Calculated properties

We ran r²SCAN+rVV10 on the cesium manganese tin telluride Cs2Mn4SnTe3 (space group Amm2) and found that its volume of the unit cell is 630.8 Å³, its number of atoms in the cell is 20 and its volume per atom is 31.54 Å³.
When Ca2AlTaO6 (space group P4/mmm) is calculated with DFT-r2SCAN, the volume of the unit cell (10 atoms) is 115.7 Å³.
We ran DFT-HSE06 on MoGeO2 (space group R-3m) and found that its volume of the unit cell (hexagonal axes, Z = 3) is 139.1 Å³.
We ran rVV10 on Sn4Te4SSe3 (space group Cm) and found that its volume of the unit cell (24 atoms) is 697.8 Å³.